Computed values

crystal; space group; theory; result
monoclinic SbH2SCl3; P21/m; r2SCAN+D4; "unit-cell volume (Z = 2) 334.5 Å³; volume per atom 23.89 Å³"
orthorhombic Cd2HgS3; Imm2; DFT-LDA; unit cell volume (12 atoms) 288.6 Å³
Ca3SiO; Pnma; r²SCAN; "cell volume (20 atoms) 415.2 Å³; volume per atom 20.76 Å³"
triclinic Cd5S2Se2Te; P-1; GGA-PBEsol; "unit cell volume 222.4 Å³; number of formula units Z 1"